Calculations on Mo6 Se8 Th1 in R-3, rhombohedral with DFT (r2SCAN) yield a unit-cell volume (hexagonal axes, Z = 3) of 936.4 Å³. Calculations on Na4SSe in P4/mmm with PET-MAD-S 1.6 (machine-learned potential) yield a unit-cell volume of 146.4 Å³ and a number of formula units Z of 1. Calculations on Hg2 In1 Rb1 Te4 in I222, orthorhombic with DFT (LDA) yield a unit-cell volume (16 atoms) of 559.7 Å³. With DFT (PBEsol), we obtain for divanadium carbide in Pbcn, orthorhombic a unit-cell volume of 127.3 Å³ and a number of formula units Z of 4. With r²SCAN+SOC, we obtain for CaGe in Cmcm a unit-cell volume of 197.0 Å³, a number of formula units Z of 4 and a volume per atom of 24.62 Å³. Calculations on Mn7 N2 Zn1 in P4/mmm, tetragonal with optB86b-vdW yield a unit-cell volume (Z = 1) of 105.7 Å³. With PET-OMat-S (machine-learned potential), we obtain for Co4 Nb1 W1 in P-6m2, hexagonal a unit-cell volume of 148.3 Å³, a number of formula units Z of 2 and a volume per atom of 12.36 Å³. With DFT (PBEsol), we obtain for In7 Te10 in R32, rhombohedral a unit-cell volume (hexagonal axes) of 3612 Å³ and a number of atoms in the cell of 102. Calculations on Ni2RhSi2 in C2/m with DFT (r2SCAN) yield a unit-cell volume of 239.6 Å³ and a number of formula units Z of 4. Calculations on LiNO3 in R3m with SevenNet-l3i5+D3(BJ) (machine-learned potential) yield a unit-cell volume (hexagonal axes) of 172.0 Å³, a number of atoms in the cell of 15 and a volume per atom of 11.46 Å³. Calculations on Al1 In1 S3 in R3c, rhombohedral with DFT (r2SCAN) yield a unit-cell volume (hexagonal axes, Z = 6) of 585.9 Å³. With DFT (r2SCAN), we obtain for silver aluminium selenide in Fdd2, orthorhombic a unit-cell volume of 786.2 Å³ and a number of formula units Z of 8. Calculations on Ni1 Sb1 Y1 in F-43m, cubic with r²SCANh yield a unit-cell volume of 252.1 Å³ and a number of formula units Z of 4. With DFT (PBEsol), we obtain for Bi1 O3 Sc1 in C2/m, monoclinic a unit-cell volume of 281.3 Å³ and a number of atoms in the cell of 20. Calculations on thiospinel CuRh2S4 with DFT (PBEsol) yield a unit-cell volume (56 atoms) of 918.8 Å³ and a volume per atom of 16.41 Å³. Calculations on As4 Mo3 Ti1 in Pm, monoclinic with DFT (r2SCAN) yield a unit-cell volume of 131.8 Å³ and a number of formula units Z of 1.